DFT results

Task: estimate the HSE06+SOC result for the In0.375Al0.0625Ga0.5625P/Al0.625In0.375P heterojunction grown on GaAs0.8125P0.1875(001).
Answer: electron barrier from In0.375Al0.0625Ga0.5625P into Al0.625In0.375P -0.239 eV, hole barrier from In0.375Al0.0625Ga0.5625P into Al0.625In0.375P 0.288 eV, calculated band gap E_g of In0.375Al0.0625Ga0.5625P 2.143 eV and calculated band gap E_g of Al0.625In0.375P 2.192 eV

Q: What does HSE06+SOC give for the ZnSe/Zn0.9375Hg0.0625Se heterojunction grown on GaAs(001)?
A: The electron barrier from ZnSe into Zn0.9375Hg0.0625Se is -0.170 eV, the hole barrier from ZnSe into Zn0.9375Hg0.0625Se is -0.0750 eV, the calculated band gap E_g of ZnSe is 2.32 eV and the calculated band gap E_g of Zn0.9375Hg0.0625Se is 2.07 eV.

Task: estimate the a dielectric-dependent hybrid+SOC result for the Pb0.5Ba0.5TiO3/CaTi0.5Hf0.5O3 heterojunction grown on CaTi0.5Hf0.5O3(001) (remark: this method failed a lab check: barrier for electrons).
Answer: electron barrier from Pb0.5Ba0.5TiO3 into CaTi0.5Hf0.5O3 1.190 eV

Q: What does HSE06+SOC give for the In0.25Ga0.75As0.625Sb0.375/GaSb0.375As0.625 heterojunction grown on InP(001)?
A: The electron barrier from In0.25Ga0.75As0.625Sb0.375 into GaSb0.375As0.625 is 0.100 eV, the hole barrier from In0.25Ga0.75As0.625Sb0.375 into GaSb0.375As0.625 is 0.041 eV, the calculated band gap E_g of In0.25Ga0.75As0.625Sb0.375 is 0.496 eV and the calculated band gap E_g of GaSb0.375As0.625 is 0.637 eV.

Task: estimate the HSE06+SOC result for the GaAs/Al0.875In0.125As heterojunction grown on GaAs(001).
Answer: electron barrier from GaAs into Al0.875In0.125As 0.135 eV, hole barrier from GaAs into Al0.875In0.125As 0.429 eV, calculated band gap E_g of GaAs 1.30 eV and calculated band gap E_g of Al0.875In0.125As 1.87 eV

Q: What does HSE06+SOC give for the Cd0.6875Mg0.3125S0.5625Se0.4375/MgS0.5Se0.3125Te0.1875 heterojunction grown on InP(001)?
A: The electron barrier from Cd0.6875Mg0.3125S0.5625Se0.4375 into MgS0.5Se0.3125Te0.1875 is 0.954 eV, the hole barrier from Cd0.6875Mg0.3125S0.5625Se0.4375 into MgS0.5Se0.3125Te0.1875 is -0.0995 eV, the calculated band gap E_g of Cd0.6875Mg0.3125S0.5625Se0.4375 is 2.28 eV and the calculated band gap E_g of MgS0.5Se0.3125Te0.1875 is 3.14 eV.

Task: estimate the HSE06+SOC result for the Ga0.4375Al0.5625N/Al0.6875In0.3125N heterojunction grown on GaN(0001).
Answer: electron barrier from Ga0.4375Al0.5625N into Al0.6875In0.3125N -0.895 eV, calculated band gap E_g of Ga0.4375Al0.5625N 4.217 eV and calculated band gap E_g of Al0.6875In0.3125N 2.908 eV

Q: What does HSE06+SOC give for ZnSe/Zn0.4375Cd0.5625S on ZnSe(001)?
A: The electron barrier from ZnSe into Zn0.4375Cd0.5625S is -0.453 eV, the hole barrier from ZnSe into Zn0.4375Cd0.5625S is 0.643 eV, the calculated band gap E_g of ZnSe is 2.323 eV and the calculated band gap E_g of Zn0.4375Cd0.5625S is 2.514 eV.

Q: What does HSE06+SOC give for the InAs/Ga0.75Al0.25Sb heterojunction grown on GaSb(001)?
A: The electron barrier from InAs into Ga0.75Al0.25Sb is 1.088 eV, the hole barrier from InAs into Ga0.75Al0.25Sb is -0.471 eV, the calculated band gap E_g of InAs is 0.263 eV and the calculated band gap E_g of Ga0.75Al0.25Sb is 0.880 eV.

Task: estimate the a dielectric-dependent hybrid+SOC result for the β-Al0.25In0.25Ga1.5O3/β-In0.5Al0.5GaO3 heterojunction grown on β-Ga2O3(010).
Answer: electron barrier from β-Al0.25In0.25Ga1.5O3 into β-In0.5Al0.5GaO3 -0.120 eV, calculated band gap E_g of β-Al0.25In0.25Ga1.5O3 5.02 eV and calculated band gap E_g of β-In0.5Al0.5GaO3 4.69 eV

Task: estimate the HSE06+SOC result for Si0.09375Ge0.90625/Hg0.25Zn0.5Cd0.25S on GaAs(110) (remark: this method failed a lab check: barrier for electrons).
Answer: electron barrier from Si0.09375Ge0.90625 into Hg0.25Zn0.5Cd0.25S -0.507 eV

Q: What does HSE06+SOC give for In0.1875Al0.125Ga0.6875As0.875P0.125/GaAs on GaAs(001)?
A: The electron barrier from In0.1875Al0.125Ga0.6875As0.875P0.125 into GaAs is 0.00317 eV, the hole barrier from In0.1875Al0.125Ga0.6875As0.875P0.125 into GaAs is -0.0528 eV, the calculated band gap E_g of In0.1875Al0.125Ga0.6875As0.875P0.125 is 1.35 eV and the calculated band gap E_g of GaAs is 1.30 eV.

Q: What does HSE06+SOC give for In0.6875Ga0.3125As/In0.625Al0.375As0.25P0.75 on InP(001)?
A: The electron barrier from In0.6875Ga0.3125As into In0.625Al0.375As0.25P0.75 is 0.784 eV, the hole barrier from In0.6875Ga0.3125As into In0.625Al0.375As0.25P0.75 is 0.470 eV, the calculated band gap E_g of In0.6875Ga0.3125As is 0.477 eV and the calculated band gap E_g of In0.625Al0.375As0.25P0.75 is 1.73 eV.

Q: What does HSE06+SOC give for the In0.25Ga0.75As0.4375P0.5625/Al0.625In0.375P heterojunction grown on GaAs(001)?
A: The electron barrier from In0.25Ga0.75As0.4375P0.5625 into Al0.625In0.375P is -0.0168 eV, the hole barrier from In0.25Ga0.75As0.4375P0.5625 into Al0.625In0.375P is 0.560 eV, the calculated band gap E_g of In0.25Ga0.75As0.4375P0.5625 is 1.60 eV and the calculated band gap E_g of Al0.625In0.375P is 2.14 eV.

Task: estimate the HSE06+SOC result for In0.5Ga0.5As/In0.5Al0.4375Ga0.0625As on InP(001).
Answer: electron barrier from In0.5Ga0.5As into In0.5Al0.4375Ga0.0625As 0.409 eV, hole barrier from In0.5Ga0.5As into In0.5Al0.4375Ga0.0625As 0.242 eV, calculated band gap E_g of In0.5Ga0.5As 0.652 eV and calculated band gap E_g of In0.5Al0.4375Ga0.0625As 1.30 eV

Q: What does HSE06+SOC give for the Al0.5In0.5As/GaSb0.4375As0.5625 heterojunction grown on InP(001)?
A: The electron barrier from Al0.5In0.5As into GaSb0.4375As0.5625 is -0.0877 eV, the hole barrier from Al0.5In0.5As into GaSb0.4375As0.5625 is -0.651 eV, the calculated band gap E_g of Al0.5In0.5As is 1.43 eV and the calculated band gap E_g of GaSb0.4375As0.5625 is 0.690 eV.

Q: What does HSE06+SOC give for the Ga0.5In0.5P/In0.1875Al0.5Ga0.3125P heterojunction grown on GaAs(001)?
A: The electron barrier from Ga0.5In0.5P into In0.1875Al0.5Ga0.3125P is -0.155 eV, the hole barrier from Ga0.5In0.5P into In0.1875Al0.5Ga0.3125P is 0.189 eV, the calculated band gap E_g of Ga0.5In0.5P is 1.94 eV and the calculated band gap E_g of In0.1875Al0.5Ga0.3125P is 1.97 eV.

Task: estimate the HSE06+SOC result for AlAs0.625Sb0.375/In0.4375Ga0.5625As on InP(001).
Answer: electron barrier from AlAs0.625Sb0.375 into In0.4375Ga0.5625As -0.776 eV, hole barrier from AlAs0.625Sb0.375 into In0.4375Ga0.5625As -0.119 eV, calculated band gap E_g of AlAs0.625Sb0.375 1.523 eV and calculated band gap E_g of In0.4375Ga0.5625As 0.627 eV

Task: estimate the HSE06+SOC result for the In0.875Al0.125P0.625Sb0.375/AlSb heterojunction grown on GaSb(001).
Answer: electron barrier from In0.875Al0.125P0.625Sb0.375 into AlSb 0.800 eV, hole barrier from In0.875Al0.125P0.625Sb0.375 into AlSb -0.049 eV, calculated band gap E_g of In0.875Al0.125P0.625Sb0.375 0.706 eV and calculated band gap E_g of AlSb 1.456 eV

Q: What does HSE06+SOC give for the Ga0.8125Al0.1875As/In0.25Ga0.75As0.0625P0.9375 heterojunction grown on GaAs(001)?
A: The electron barrier from Ga0.8125Al0.1875As into In0.25Ga0.75As0.0625P0.9375 is 0.138 eV, the hole barrier from Ga0.8125Al0.1875As into In0.25Ga0.75As0.0625P0.9375 is 0.250 eV, the calculated band gap E_g of Ga0.8125Al0.1875As is 1.53 eV and the calculated band gap E_g of In0.25Ga0.75As0.0625P0.9375 is 1.92 eV.

Q: What does a dielectric-dependent hybrid+SOC give for the β-AlGa0.75In0.25O3/β-Ga2O3 heterojunction grown on β-Ga2O3(001)?
A: The electron barrier from β-AlGa0.75In0.25O3 into β-Ga2O3 is -0.528 eV, the calculated band gap E_g of β-AlGa0.75In0.25O3 is 5.71 eV and the calculated band gap E_g of β-Ga2O3 is 5.04 eV.

Task: estimate the HSE06+SOC result for the GaP0.5As0.5/GaAs heterojunction grown on GaAs(001).
Answer: electron barrier from GaP0.5As0.5 into GaAs -0.287 eV, hole barrier from GaP0.5As0.5 into GaAs -0.143 eV, calculated band gap E_g of GaP0.5As0.5 1.734 eV and calculated band gap E_g of GaAs 1.304 eV

Q: What does a dielectric-dependent hybrid+SOC give for NaNbO3/LaAlO3 on LaAlO3(001) (remark: this method failed a lab check: barrier for electrons)?
A: The electron barrier from NaNbO3 into LaAlO3 is 2.24 eV.

Q: What does a dielectric-dependent hybrid+SOC give for β-AlIn0.25Ga0.75O3/β-Al0.75Ga1.25O3 on β-Ga2O3(001)?
A: The electron barrier from β-AlIn0.25Ga0.75O3 into β-Al0.75Ga1.25O3 is 0.103 eV, the calculated band gap E_g of β-AlIn0.25Ga0.75O3 is 5.71 eV and the calculated band gap E_g of β-Al0.75Ga1.25O3 is 5.71 eV.